DFT results

According to r²SCAN shifted to the HSE06 gap, CsBaB₃O₆ (space group P321, #150) has an ordinary refractive index at 589 nm of 1.65 and a refractive index along the c axis at 589 nm of 1.58.
According to r2SCAN, CrNi₅Pd₂ (space group I4/mmm, #139) has an unscreened free-electron (Drude) plasma energy of 4.52 eV, a minimum principal-axis bare plasma energy ħω_p,min of 3.45 eV, a −ε_1/ε_2 at 633 nm of 0.63, a solar energy absorption of an opaque layer of 28 %, a daylight transmittance of a 10 nm film of 18 % and a hyperbolic spectral bandwidth Δ(ħω) of 0.00 eV.
According to HSE06, the Ge_{As} defect in orthorhombic SiAs₂ (site 4h at 0.1 0.61 0.5) (remark: further charges may be stable) has a (0/-) charge transition level above the VBM of 0.54 eV and a (0/-) charge transition level below the CBM of 0.96 eV.
According to r²SCAN+rVV10, MgGa₂Te₂Se₂ (space group C2, #5) has a density of 4.80 g/cm³ and a crystal binding energy relative to isolated atoms of 3.35 eV/atom.